## Pt2K4Te3Se (Cm), (100) in-plane biaxial strain of +0.8%
AM05 results
calculated band gap: 0.7 eV

## ZnTe(110)/Pb3O4(100) junction
r²SCAN+rVV10 results
work of separation: 0.29 J/m²
shortest distance across: 2.02 Å
interface dipole: 0.43 eV

## HfCa6O8 (Fm-3m), missing Ca atom (v_Ca)
r²SCAN with HSE06 band edges results
zero phonon line (electron capture at charge -1): 4.22 eV
relaxation energy (electron capture at charge -1): 1.16 eV
mean phonon energy (electron capture at charge -1): 49 meV
lower bound on the Huang Rhys factor (electron capture at charge -1): 23.8
classical barrier to nonradiative capture (electron capture at charge -1): 2.00 eV
emission peak if radiative (electron capture at charge -1): 3.05 eV

## Ga4Au2Sc3 (C2/m), (010) slab, terminated by Ga4Au2Sc3 over Ga4Au2Sc3
r²SCAN results
outer atoms move out from slab middle (Ga): 0.19 Å
outer atoms move out from slab middle (Au): -0.07 Å

## Pt7Nb (C2/m)
r²SCAN results
unscreened plasma energy of free electrons: 3.80 eV
least unscreened plasma energy over polarisations: 3.38 eV
plasmonic quality −ε1/ε2 at 633 nm: 0.30
sunlight absorbed by an opaque piece: 30 %
daylight through a 10 nm film: 12 %
width of hyperbolic range: 0.00 eV

## Ag2ZnAlSe4 (I-4)
r²SCAN+rVV10 results
elastic constant (C11): 75.6 GPa
elastic constant (C12): 62.4 GPa
elastic constant (C13): 54.8 GPa
elastic constant (C33): 65.3 GPa
elastic constant (C44): 16.1 GPa
elastic constant (C66): 24.1 GPa

## Y2MnB10 (Pbam)
r²SCAN results
bulk modulus: 185 GPa

## GeSi3 (R-3m)
MACE-MPA-0 (machine-learned potential) results
lowest optical phonon at the zone centre (negative if imaginary): 68.78 cm⁻¹